Simulation summary

Calculations on Al2Ga3Y3 [Cmcm] with DFT (r2SCAN) yield a saturation magnetic polarisation J_s of 0.076 T and a DOS spin polarization at E_F of 2 %.
Calculations on Ru2Ba2AsPF2 [Imma] with DFT (r2SCAN) yield a lattice parameter a of 5.858 Å, a b-axis lattice constant of 5.872 Å, a c-axis lattice parameter of 18.64 Å, a density ρ of 6.427 g/cm3, an average distance from each atom to its closest neighbor of 2.484 Å and a shortest bond length from As to its first coordination sphere of 2.445 Å.